Computed values

At the r²SCAN+rVV10 level, monoclinic PtSnSe4 (P2/m, monoclinic) (at a temperature of 600 K) shows a κ-weighted median phonon group velocity for transport along the most conductive direction of 2.1 km s⁻¹ and a median heat-carrier lifetime in the most thermally conductive direction of 10 ps.
According to r²SCAN+rVV10, monoclinic HfZr2S6 (C2/m, monoclinic) (at a temperature of 300 K) has a κ-weighted median phonon group velocity for transport along the most conductive direction of 2.7 km s⁻¹ and a median heat-carrier lifetime in the most thermally conductive direction of 19 ps.
At the r²SCAN+U level, monoclinic MgMnSi2O6 (C2/c, monoclinic) (at a temperature of 300 K) shows a κ-weighted median phonon group velocity for transport along the most conductive direction of 3.0 km s⁻¹ and a median heat-carrier lifetime in the most thermally conductive direction of 2.4 ps.
At the r²SCAN+rVV10 level, orthorhombic In3AsSe3 (Pmn2_1, orthorhombic) (at a temperature of 600 K) shows a κ-weighted median phonon group velocity for transport along the most conductive direction of 1.2 km s⁻¹ and a median heat-carrier lifetime in the most thermally conductive direction of 5.0 ps.
At the r²SCAN+U level, cobaltkieserite (CoSO4·H2O) (at a temperature of 300 K) shows a thermal-conductivity-weighted median phonon group velocity of 2.8 km s⁻¹.
At the r²SCAN+rVV10 level, rhombohedral MgSb2Te4 (R-3m, rhombohedral) (at a temperature of 300 K) shows a κ-weighted median phonon group velocity for transport along the most conductive direction of 1.1 km s⁻¹ and a median heat-carrier lifetime in the most thermally conductive direction of 8.7 ps.
According to r²SCAN+rVV10, monoclinic La4N2Te2S (C2/m, monoclinic) (at a temperature of 300 K) has a median v_g (heat carriers, lowest-κ direction) of 1.4 km s⁻¹ and a median lifetime of heat-carrying phonons along the direction of lowest thermal conductivity of 14 ps.
According to r2SCAN, orthorhombic YOS (Cmce, orthorhombic) (at a temperature of 300 K) has a κ-weighted median phonon group velocity for transport along the most conductive direction of 2.8 km s⁻¹ and a median heat-carrier lifetime in the most thermally conductive direction of 2.6 ps.
At the r²SCAN+rVV10 level, orthorhombic Ba2MnZrSe5 (Cmc2_1, orthorhombic) (at a temperature of 600 K) shows a median v_g (heat carriers, lowest-κ direction) of 1.4 km s⁻¹ and a median lifetime of heat-carrying phonons along the direction of lowest thermal conductivity of 9.2 ps.
At the r2SCAN level, Ca3Cu2O4Cl2 (I4/mmm) (at 300 K) shows a κ-weighted median phonon group velocity for transport along the most conductive direction of 2.5 km s⁻¹ and a median heat-carrier lifetime in the most thermally conductive direction of 2.0 ps.
According to r²SCAN+rVV10, MnGaSe3 (Cmc21) (at 600 K) has a median v_g (heat carriers, lowest-κ direction) of 1.1 km s⁻¹ and a median lifetime of heat-carrying phonons along the direction of lowest thermal conductivity of 17 ps.
At the r2SCAN level, monoclinic CsSbO2 (C2/c, monoclinic) (at a temperature of 300 K) shows a median v_g (heat carriers, lowest-κ direction) of 0.95 km s⁻¹ and a median lifetime of heat-carrying phonons along the direction of lowest thermal conductivity of 5.0 ps.
According to r²SCAN+rVV10, triclinic ordered NiPSe1.5S1.5 (P1, triclinic) (at a temperature of 600 K) has a median v_g (heat carriers, lowest-κ direction) of 1.7 km s⁻¹ and a median lifetime of heat-carrying phonons along the direction of lowest thermal conductivity of 31 ps.
According to r2SCAN, open-framework Si (Si24) (at a temperature of 600 K) has a median v_g (heat carriers, lowest-κ direction) of 3.3 km s⁻¹ and a median lifetime of heat-carrying phonons along the direction of lowest thermal conductivity of 41 ps.
According to r²SCAN+U, trigonal BaCrAsO6 (P312, trigonal) (at a temperature of 600 K) has a κ-weighted median phonon group velocity for transport along the most conductive direction of 2.3 km s⁻¹ and a median heat-carrier lifetime in the most thermally conductive direction of 3.0 ps.
According to r²SCAN+rVV10, orthorhombic Al2Se3 (Imm2, orthorhombic) (at a temperature of 600 K) has a median v_g (heat carriers, lowest-κ direction) of 1.5 km s⁻¹ and a median lifetime of heat-carrying phonons along the direction of lowest thermal conductivity of 12 ps.
According to r2SCAN, Mg2SiO4 (P-3m1) (at 300 K) has a κ-weighted median phonon group velocity for transport along the most conductive direction of 4.0 km s⁻¹ and a median heat-carrier lifetime in the most thermally conductive direction of 3.9 ps.
At the r²SCAN+rVV10 level, tetragonal CsMnP (P4/nmm, tetragonal) (at a temperature of 300 K) shows a median v_g (heat carriers, lowest-κ direction) of 0.89 km s⁻¹ and a median lifetime of heat-carrying phonons along the direction of lowest thermal conductivity of 20 ps.
According to r2SCAN, C54 TiGe2 (at a temperature of 600 K) has a median v_g (heat carriers, lowest-κ direction) of 2.7 km s⁻¹ and a median lifetime of heat-carrying phonons along the direction of lowest thermal conductivity of 8.5 ps.
At the r2SCAN level, calcium ferrite-type MgAl2O4 (at a temperature of 600 K) shows a κ-weighted median phonon group velocity for transport along the most conductive direction of 3.6 km s⁻¹ and a median heat-carrier lifetime in the most thermally conductive direction of 0.56 ps.
According to r²SCAN+rVV10, monoclinic FeTaTe3 (P2_1/m, monoclinic) (at a temperature of 300 K) has a κ-weighted median phonon group velocity for transport along the most conductive direction of 1.3 km s⁻¹ and a median heat-carrier lifetime in the most thermally conductive direction of 19 ps.
At the r²SCAN+rVV10 level, GaS (R3m) (at 600 K) shows a κ-weighted median phonon group velocity for transport along the most conductive direction of 2.2 km s⁻¹ and a median heat-carrier lifetime in the most thermally conductive direction of 17 ps.
According to r2SCAN, Ba2Ag(BO3)2 (C2/m) (at 300 K) has a κ-weighted median phonon group velocity for transport along the most conductive direction of 1.9 km s⁻¹ and a median heat-carrier lifetime in the most thermally conductive direction of 5.2 ps.
According to r2SCAN, orthorhombic K2Cu3US5 (Cmcm, orthorhombic) (at a temperature of 300 K) has a κ-weighted median phonon group velocity for transport along the most conductive direction of 1.5 km s⁻¹ and a median heat-carrier lifetime in the most thermally conductive direction of 8.1 ps.
At the r²SCAN+rVV10 level, orthorhombic RbFe2Se3 (Cmcm, orthorhombic) (at a temperature of 300 K) shows a median v_g (heat carriers, lowest-κ direction) of 1.1 km s⁻¹ and a median lifetime of heat-carrying phonons along the direction of lowest thermal conductivity of 8.6 ps.
According to r²SCAN+rVV10, CaYBiSe4 (P2/m) (at 300 K) has a κ-weighted median phonon group velocity for transport along the most conductive direction of 1.4 km s⁻¹ and a median heat-carrier lifetime in the most thermally conductive direction of 13 ps.
According to r²SCAN+U, triclinic Mo2Si4O7(PO4)4 (P-1, triclinic) (at a temperature of 300 K) has a κ-weighted median phonon group velocity for transport along the most conductive direction of 2.5 km s⁻¹.
According to r²SCAN+rVV10, orthorhombic MnThTe3 (Cmcm, orthorhombic) (at a temperature of 300 K) has a median v_g (heat carriers, lowest-κ direction) of 1.0 km s⁻¹ and a median lifetime of heat-carrying phonons along the direction of lowest thermal conductivity of 10 ps.
At the r2SCAN level, orthorhombic SrSc2S4 (Pnma, orthorhombic) (at a temperature of 300 K) shows a median v_g (heat carriers, lowest-κ direction) of 2.4 km s⁻¹ and a median lifetime of heat-carrying phonons along the direction of lowest thermal conductivity of 12 ps.
At the r²SCAN+rVV10 level, monoclinic CrPSeS3 (C2/m, monoclinic) (at a temperature of 300 K) shows a κ-weighted median phonon group velocity for transport along the most conductive direction of 2.6 km s⁻¹ and a median heat-carrier lifetime in the most thermally conductive direction of 26 ps.
According to r2SCAN, triclinic GeAs2O7 (P-1, triclinic) (at a temperature of 600 K) has a κ-weighted median phonon group velocity for transport along the most conductive direction of 2.7 km s⁻¹ and a median heat-carrier lifetime in the most thermally conductive direction of 5.1 ps.
At the r2SCAN level, stillwellite-type BaBAsO5 (at a temperature of 300 K) shows a median v_g (heat carriers, lowest-κ direction) of 2.1 km s⁻¹.